Task: estimate the PBEsol result for MgCdZn2O4 in R3m.
Answer: unit-cell volume (hexagonal axes) 307.1 Å³, number of formula units Z 3 and volume per atom 12.80 Å³

Task: estimate the PBEsol result for Mo4TaNb in Cmmm.
Answer: unit-cell volume 192.0 Å³, number of formula units Z 2 and volume per atom 16.00 Å³

Q: What does r2SCAN give for Y2Ba9Si6O24 in R-3?
A: The unit-cell volume (hexagonal axes, 123 atoms) is 1940 Å³.

Q: What does r²SCAN+D3(BJ) give for zirconium trisulfide in Cmcm?
A: The unit-cell volume is 338.9 Å³ and the number of atoms in the cell is 16.

Q: What does r2SCAN give for IrLu6Te2 in P-62m?
A: The unit-cell volume (9 atoms) is 223.9 Å³.

Task: estimate the r²SCAN+rVV10 result for Ca3PI3 in Pm-3m.
Answer: unit-cell volume (Z = 1) 231.7 Å³

Q: What does r2SCAN give for antiperovskite Mn3PdN in Pm-3m?
A: The unit-cell volume is 63.00 Å³ and the number of formula units Z is 1.

Task: estimate the GFN1-xTB (tight binding) result for CuAu-ordered InGaP2 in P-4m2.
Answer: unit-cell volume 96.26 Å³, number of formula units Z 1 and volume per atom 24.06 Å³

Task: estimate the LDA result for BiTlCuCs in R3m.
Answer: unit-cell volume (hexagonal axes, 12 atoms) 386.1 Å³

Q: What does PET-OMAD-S (machine-learned potential) give for MgCaGe2O6 in R-3?
A: The unit-cell volume (hexagonal axes) is 367.7 Å³, the number of formula units Z is 3 and the volume per atom is 12.26 Å³.

Q: What does PBEsol give for CoCa2O3 in P-3m1?
A: The unit-cell volume (Z = 1) is 70.51 Å³ and the volume per atom is 11.75 Å³.

Task: estimate the r²SCANh result for CdKF2Br in P4/mmm.
Answer: unit-cell volume 108.6 Å³, number of atoms in the cell 5 and volume per atom 21.72 Å³

Q: What does r²SCAN+rVV10 give for InRhBa6 in C2/m?
A: The unit-cell volume (Z = 2) is 823.7 Å³.

Task: estimate the PET-OMAD-S (machine-learned potential) result for copper(I) tetrabromoaluminate in I-4.
Answer: unit-cell volume 342.9 Å³ and number of formula units Z 2

Q: What does r2SCAN give for Nb3SnNa2O9 in P3c1?
A: The unit-cell volume (Z = 2) is 374.1 Å³.

Task: estimate the PBEsol result for Ga5AlN5P in P3m1.
Answer: unit-cell volume (12 atoms) 149.2 Å³ and volume per atom 12.44 Å³

Q: What does OFR2 give for Pd2WNb in Pmmm?
A: The unit-cell volume (Z = 1) is 61.41 Å³ and the volume per atom is 15.35 Å³.

Q: What does PBE+D3(BJ) give for Ta2SiS2 in R-3m?
A: The unit-cell volume (hexagonal axes) is 272.7 Å³ and the number of atoms in the cell is 15.

Q: What does r²SCAN+rVV10 give for Ge4Te3Se in P63mc?
A: The unit-cell volume (32 atoms) is 873.0 Å³.

Q: What does MACE-MPA-0 (machine-learned potential) give for NbTiO4 in Cmmm?
A: The unit-cell volume is 138.3 Å³ and the number of formula units Z is 2.

Q: What does PBE give for strontium hexaboride in Pm-3m?
A: The unit-cell volume (Z = 1) is 73.85 Å³.

Q: What does r²SCAN+SOC give for Mo5Ta2Ti in I4/mmm?
A: The unit-cell volume (16 atoms) is 258.0 Å³.

Q: What does SevenNet-l3i5 (machine-learned potential) give for CaSbO3 in R-3?
A: The unit-cell volume (hexagonal axes) is 422.1 Å³, the number of atoms in the cell is 30 and the volume per atom is 14.07 Å³.

Q: What does PBEsol give for NiRu2 in Pnma?
A: The unit-cell volume (Z = 4) is 149.4 Å³.